According to r2SCAN+U+rVV10, Ni₂MnBr₆ (nickel manganese bromide) (#12) has an electron mass parallel to the b-axis of 2.2 m_0 and an effective electron mass at 24° to the [101] direction of 7.1 m_0.
At the r²SCAN level, Dy₂Rh₃Si₅ (dysprosium rhodium silicide) (#15) shows a density of electronic states at ε_F of 0.37 per eV per atom.
According to r²SCAN, intermetallic Hf₃Ti₂Al₃(10-10) surface (#193) has a specific surface energy of 2.0 J/m2.
At the r2SCAN+rVV10 with HSE06 band edges level, F on Se's site in AgIn2PSe2 (I-4m2) shows a transition level ε(+/0) measured from the VBM of 0.85 eV and a transition level ε(+/0) measured down from the CBM of 0.01 eV.
At the GGA-PBEsol level, AlHf₆N₄ (aluminum hafnium nitride) (#166) shows a crystal density of 12.54 g/cm³, a decomposition energy (negative if stable) of 50 meV atom⁻¹ and a Fermi-level density of states of 0.31 per eV per atom.
According to r2SCAN+rVV10, NTe₂O₇ (#62) has an electron occupation of the 2p subshell per nitrogen atom of 1.7, a barycentre of the filled part of the N 2p band referenced to the Fermi energy of -8.01 eV, an electron occupation of the 5s subshell per tellurium atom of 1.4, a barycentre of the filled part of the Te 5s band referenced to the Fermi energy of -8.44 eV, an electron occupation of the 5p subshell per tellurium atom of 1.8 and a barycentre of the filled part of the Te 5p band referenced to the Fermi energy of -4.46 eV.
According to PET-OMat-S+D3(BJ) (machine-learned potential), GaOCl (P21/m) has a lowest zone-center optical phonon frequency (negative if imaginary) of 54.69 cm^-1.
According to G0W0 from r2SCAN, KPb4Se5 (I4/m) (start: r²SCAN) has a G0W0 quasiparticle lifetime of electrons 2 eV above the Fermi level of 16.0 fs, a hot-electron inelastic mean free path at 2 eV calculated with G0W0 of 7.1 nm, a τ_h at 2 eV (G₀W₀) of 1.7 fs, a hot-hole inelastic mean free path λ_h at 2 eV from one-shot GW of 0.7 nm and a hot-electron inelastic mean free path at 5 eV calculated with G0W0 of 1.29 nm.
At the r²SCAN level, NiPd5Al6 (Immm) shows an absorptive part of the interband relative permittivity at 0.5 eV of 28, an absorptive part of the interband relative permittivity at 0.75 eV of 7.0, an absorptive part of the interband relative permittivity at 1 eV of 3.2, an absorptive part of the interband relative permittivity at 1.25 eV of 1.9, an absorptive part of the interband relative permittivity at 1.5 eV of 1.3 and an absorptive part of the interband relative permittivity at 2 eV of 2.6.
According to r²SCAN, intermetallic Ba₂Sn₃ (#64) has a K_0 of 34 GPa.
At the r²SCAN level, the (0001) surface of Li4CaSi2S2 (P-3m1) shows a specific surface energy of 0.3 J/m2.
At the HSE06+SOC level, tetragonal TlSe shows a Seebeck coefficient α at 300 K without doping of -268 μV K⁻¹, a Seebeck coefficient α at 600 K without doping of -173 μV K⁻¹ and a Seebeck coefficient α at 900 K without doping of -143 μV K⁻¹.
At the HSE level, Ag₂MnSeO₆ (#146) (spins 120° spiral) shows a calculated band gap of 1.8 eV.
According to r2SCAN+U, MnV₃O₈ (manganese vanadium oxide) (#8) has a volume scaling exponent of the magnetic moment of 0.07 and an inverse volume compressibility of 143 GPa.
According to r²SCAN, BaIn2Ga2 (I4/mmm) has a L* of 80, a CIELAB a* of 1, a CIE b* of -2 and a CIELAB chroma C* of 2.
At the r²SCAN level, Sc₄AsS₃ (#139) shows a net spin moment of 0.0 μB per atom.
At the r2SCAN with HSE06 band edges level, an Y_Ca center in CaLaGa₃S₇ (calcium lanthanum gallium sulfide) (#4) shows a ZPL for capture of a valence-band hole (initial charge state -1) of 2.39 eV, a Franck–Condon relaxation energy on hole trapping by the -1 charge state of 1.06 eV, a ⟨ħω⟩ (h⁺ capture, initial q = -1) of 22 meV, a Huang–Rhys factor S (lower bound, hole capture, q = -1) of 47.5, a classical hole capture barrier from the configuration coordinate diagram (initial charge -1) of 0.42 eV and a luminescence band maximum for radiative capture of a hole by the defect with charge -1 of 1.34 eV.
At the r²SCAN level, intermetallic TiTaPdCu (#99) shows a ħω_p of 4.29 eV, an rms Fermi velocity ⟨v_F²⟩^(1/2) of 4.49 ×10⁵ m/s, a resistivity–mean free path product (ρλ) of 12.4 ×10⁻¹⁶ Ω m², a lowest plasma frequency ω_p of 3.29 eV, a Drude plasma energy (maximum over directions) of 4.71 eV and a ρλ along the most favorable axis of 10.3 ×10⁻¹⁶ Ω m².
According to HSE, Fe₂BiSbO₈ (#71) (remark: not the ground state) has an E_form of -1.3 eV atom⁻¹.
At the HSE level, Co₂Fe₃Ti(PO₄)₆ (#146) shows a largest sphere-integrated Fe moment magnitude of 4.03 μB and a largest sphere-integrated Co moment magnitude of 3.16 μB.
According to r2SCAN+SOC, hole carriers in PtGeS (#29) (remark: The undoped crystal's own electrons and holes change the coefficient by 10 μV/K or more up to 10¹⁸ per cm³ at 900 K, and the second set's often at heavier doping and lower temperature too. Those values hang on the gap, and on giving electrons and holes the same relaxation time. r2SCAN usually makes a gap too narrow. HSE06 gives these bands a gap of 1.39 eV) has a maximum S²σ/τ at 300 K of 24 ×10¹⁰ W/(m K² s), a maximum S²σ/τ at 600 K of 54 ×10¹⁰ W/(m K² s) and a maximum S²σ/τ at 900 K of 76 ×10¹⁰ W/(m K² s).
According to r2SCAN+rVV10, r-BS (R-3m) has a cell volume per atom of 14 A^3/atom.
At the r²SCAN level, Ca₄AsPF₂ (#25) shows a mean nearest-neighbour (NN) distance of arsenic for a coordination number of 7 of 2.984 Å.
According to r²SCAN, intermetallic Ca₅Ag₅Zn₂ (#12) has a shortest Ag–Zn bond length of 2.61 Å, a distance between nearest silver atoms of 2.88 Å, a shortest Ca–Ag bond length of 3.10 Å and a shortest Ca–Zn bond length of 3.11 Å.
At the HSE level, the (Sr_La–V_O) defect complex in A-type La₂O₃ (remark: the host may rearrange around Sr_La(+1)) shows a binding energy (isolated defects minus complex) for Fermi level at the host's own trapped hole's level of 0.03 eV.
According to MACE-MPA-0 (machine-learned potential), CoCr₂SnO₆ (cobalt chromium tin oxide) (#146) has a lowest zone-center optical phonon frequency (negative if imaginary) of 114.0 cm^-1.
At the r²SCAN level, intermetallic Cr₄Ni₁₅Ga (#123) shows a main component V_zz of the EFG tensor at Ga of 0.10 ×10²¹ V/m², a (V_xx − V_yy)/V_zz at the Ga site of 0.00, a Ga NQCC (absolute value) of 0.407 MHz and a highest-frequency Ga NQR line of 0.203 MHz.
At the r2SCAN+U level, Mg₂CoTa₂O₈ (magnesium cobalt tantalum oxide) (#15) shows a CBM effective mass of 8.90 m_0.
At the r2SCAN+U level, Cu₃ScO₆ (copper scandium oxide) (#65) shows a calculated minimum direct band gap of 0.66 eV.
At the r²SCAN level, MnCr₂S₄ (manganese chromium sulfide) (#12) shows a root-mean-square displacement of sulfur atoms along a at 298 K of 0.081 Å, a root-mean-square displacement of sulfur atoms along b at 298 K of 0.078 Å and an rms vibrational amplitude of sulfur in the c direction at 298 K of 0.077 Å.
According to r²SCAN, intermetallic Ni₉CuAl₂ (#123) has a modulus of rigidity (G) of 93.8 GPa, an elastic modulus of 244 GPa, a Poisson's ratio (μ) of 0.30, a crystal density of 8.21 g/cm³, an inverse volume compressibility of 203 GPa and a universal anisotropy factor A_U of 1.4.
According to r²SCAN, NaCl-type TmN (at 600 K) has a frequency below which phonons contribute 50% of κ_L of 116 cm^-1 and a frequency below which phonons contribute 90% of κ_L of 351 cm^-1.